GaZn<sub>3</sub>AgS<sub>5</sub> (space group P1), point defect Zn<sub>Ag</sub>, 1a site (0, 0, 0), most favorable growth conditions for the defect by r²SCAN with HSE06 band edges => defect formation energy at mid-gap 0.20 eV
Ba<sub>3</sub>Bi<sub>2</sub>P<sub>4</sub>O<sub>16</sub> (space group C2/c), point defect K<sub>Ba</sub>, crystallographic site 8f, atomic coordinates (0.22, 0.06, 0.77) by r²SCAN with HSE06 band edges (remark: further charges may be stable) => zero-phonon line energy E<sub>ZPL</sub> for capture of an electron by the defect with charge 0 4.00 eV, E<sub>rel</sub> (e⁻ capture at q = 0) 1.34 eV, average phonon energy ⟨ħω⟩ for electron trapping at a defect of charge 0 71 meV, classical NMP barrier (e⁻ capture, initial charge state 0) 1.33 eV, luminescence band maximum for radiative capture of an electron by the defect with charge 0 2.67 eV, emission bandwidth at 300 K for electron capture by a center of charge 0 0.77 eV